Compound; Symmetry; Theory; Volume of the unit cell (Z = 4) [Å³]
monoclinic BaIn2As2 (barium indium arsenide); P2/m; r²SCAN+rVV10; 590.8